First-principles data

r²SCAN+rVV10 predicts that a-Ge45Sb25Se30 (remark: a learned potential made the glass) has a density ρ of 5.313 g/cm^3, a modulus of elasticity in tension of 39.185 GPa, an average coordination number of 3.220, a mean bond distance of 2.585 angstrom and a formation energy per atom of 0.004 eV per atom.